| crystal | symmetry | method | result |
|---|---|---|---|
| Mg-Y-Sn compound MgYSn2 | #139 | MACE-MPA-0 (machine-learned potential) | conventional cell volume (Z = 2) 201.6 Å³ |
| NH4At | P-43m | r2SCAN | conventional cell volume (6 atoms) 87.33 Å³ |
| GST427 | #166 | rev-vdW-DF2 | conventional cell volume (hexagonal axes) 1137 Å³; number of formula units Z 3 |
| CdZn3In4Ge4N12 | #1 | r2SCAN | conventional cell volume 311.5 Å³; number of atoms in the cell 24 |
| GeSi3O8 | P2/m | rigid-ion Morse (force field) | conventional cell volume (12 atoms) 103.3 Å³ |
| VGe2Sb | #160 | PBEsol | conventional cell volume (hexagonal axes, Z = 3) 230.1 Å³ |
| Sr-Ca-Rh-In compound SrCaRh2In8 | #25 | PBEsol | conventional cell volume 275.9 Å³; number of formula units Z 1 |
| Ca-La compound CaLa | #129 | PBEsol | conventional cell volume (Z = 2) 149.5 Å³ |
| omeiite (OsAs2) | Pnnm | r2SCAN | conventional cell volume (6 atoms) 102.4 Å³ |
| rubidium magnesium rhodium hydride RbMgRhH6 | #216 | MACE-MPA-0 (machine-learned potential) | conventional cell volume (Z = 4) 419.2 Å³ |
| lanthanum ytterbium telluride La2Yb2Te5 | #11 | r2SCAN+rVV10 | conventional cell volume 1204 Å³; number of atoms in the cell 36; volume per atom 33.45 Å³ |
| TcTeS | #216 | r2SCAN+rVV10 | conventional cell volume 1023 Å³; number of atoms in the cell 48 |
| Ba2GaSiP | #11 | r2SCAN+rVV10 | conventional cell volume (Z = 2) 316.7 Å³ |
| strontium lead tin bromide SrPbSnBr6 | #102 | r2SCAN+rVV10 | conventional cell volume 673.0 Å³; number of atoms in the cell 18 |
| 1T-manganese diselenide | #164 | r2SCAN+rVV10 | conventional cell volume 62.46 Å³; number of formula units Z 1 |
| barium tin lead oxide Ba2SnPbO6 | #123 | PET-MAD-S 1.6 (machine-learned potential) | conventional cell volume 149.9 Å³; number of formula units Z 1 |
| Ti3SiC | #62 | PBEsol | conventional cell volume 263.0 Å³; number of formula units Z 4 |
| CdHgSeTe | #156 | Stillinger-Weber (force field) | conventional cell volume 122.7 Å³; number of atoms in the cell 4 |
| C14H4Te12 | P21 | PET-OMat-S+D3(BJ) (machine-learned potential) | conventional cell volume (Z = 2) 1228 Å³; volume per atom 20.46 Å³ |
| Sr-Ca-Mg compound Sr4CaMg | #15 | r2SCAN | conventional cell volume 1202 Å³; number of formula units Z 4; volume per atom 50.10 Å³ |
| C13H11AgClN3 | #2 | r2SCAN+rVV10 | conventional cell volume (Z = 2) 595.7 Å³ |
| scandium bismuth aluminum oxide ScBiAl2O6 | #123 | r2SCAN | conventional cell volume (10 atoms) 100.1 Å³ |
| Sr-Ni-Cu compound SrNiCu2 | #160 | HSE06 | conventional cell volume (hexagonal axes, Z = 3) 234.7 Å³ |
| SrZrO2Se | P4/mmm | PBEsol | conventional cell volume 93.18 Å³; number of atoms in the cell 5 |